* HfOs2 Laves phase: PBE compression modulus 271 GPa
* C in Fd-3m: PET-OMAD-S (machine-learned potential) compression modulus 424 GPa; vs measured: bulk modulus = 435 GPa (diamond)
* Cs2VO2(AsO4) in No. 26: r2SCAN compression modulus 25 GPa
* VSbO4 in I41md: r²SCAN+U compression modulus 217 GPa
* In2GaN3 in No. 71: MACE-MPA-0 (machine-learned potential) compression modulus 176 GPa
* bcc elemental lithium, under 3 GPa pressure: PBEsol compression modulus 23 GPa; vs measured: Li (bcc, Im-3m) at ambient pressure: bulk modulus = 11.6 GPa (298 K)
* lutetium dihydride in No. 225, in the LaH2 lattice: PBE compression modulus 16 GPa
* Nb6GeSb in No. 200: r2SCAN compression modulus 182 GPa
* GdNiB4 in No. 65: r2SCAN compression modulus 197 GPa
* InAl2N3 in No. 156, biaxial ε_∥ = -1.5%, (0001) plane: PBEsol compression modulus 190 GPa
* beta-trilithium antimonide, uniaxial [111] strain of -1.5%: PBEsol compression modulus 36 GPa
* LaGdN2 in No. 166: r2SCAN compression modulus 143 GPa
* α-LiAlO2 in R-3m, +3.38% shear strain between [0001] and [1-100]: PBEsol compression modulus 147 GPa
* Sc2SeS in No. 123: PET-OMAD-S (machine-learned potential) compression modulus 95 GPa
* LT-TiPtGe, under 3 GPa pressure: PBEsol compression modulus 182 GPa
* YRu2Si2 in No. 69: PBEsol compression modulus 164 GPa
* caustic soda in No. 15: PBE compression modulus 16 GPa
* vanadium dioxychloride in No. 46: r²SCAN+U compression modulus 56 GPa
* dipotassium nickel tetrafluoride in No. 139: r²SCAN+U compression modulus 55 GPa; vs measured: bulk modulus = 56.3 GPa (powder, 298 K, high-pressure XRD)
* GdSn2 in No. 63: r2SCAN compression modulus 61 GPa
* InAlN2 in No. 156: PBEsol compression modulus 162 GPa
* LuCuS2 in P3m1: r2SCAN compression modulus 84 GPa
* CuAgI2 in No. 115: GFN1-xTB (tight binding) compression modulus 47 GPa
* Pt6ZnSn in No. 225: PET-OMAD-S (machine-learned potential) compression modulus 223 GPa